Computed values

In experiments on Sb2O3 (Pccn), the density is 5.67 g/cm³ (valentinite). With r2SCAN+D4, we obtain for β-antimony trioxide a density of 5.86 g/cm³ and an energy above competing phases of -39 meV/atom.
With r²SCAN, we obtain for Ba5PdTl2 [Fmmm, #69] a density of 5.93 g/cm³, an energy above competing phases of 22 meV/atom, a cohesive energy of 2.74 eV/atom and a states at Fermi level of 0.65 per eV per atom.
With r2SCAN+rVV10, we obtain for KHgAs [P63/mmc, #194] a density of 6.01 g/cm³, a cohesive energy of 2.02 eV/atom and a states at Fermi level of 0.032 per eV per atom.
In the lab, RhAsS (pyrite type, Pa-3) shows a density of 7.22 g/cm³ (298 K, X-ray density). Calculations on RhAsS [Pca21, #29] (spin-unpolarized) with r²SCAN yield a density of 7.11 g/cm³ and a cohesive energy of 4.50 eV/atom.
Calculations on MgHgSiS4 [I-4, #82] with r²SCAN yield a density of 3.96 g/cm³.
With r²SCAN, we obtain for LaPdGe [Imm2, #44] a density of 7.95 g/cm³, an energy above competing phases of 16 meV/atom, a cohesive energy of 4.97 eV/atom and a states at Fermi level of 0.35 per eV per atom.
With r²SCAN, we obtain for YZrRh2 [Fm-3m, #225] a density of 8.56 g/cm³, an energy above competing phases of 69 meV/atom, a cohesive energy of 5.98 eV/atom and a states at Fermi level of 0.76 per eV per atom.
As measured, VO (cubic, defect NaCl type, Fm-3m) has a density of 5.76 g/cm³. With r2SCAN+U, we obtain for vanadium monoxide [R-3m, #166] a density of 5.53 g/cm³ and an energy above competing phases of 34 meV/atom.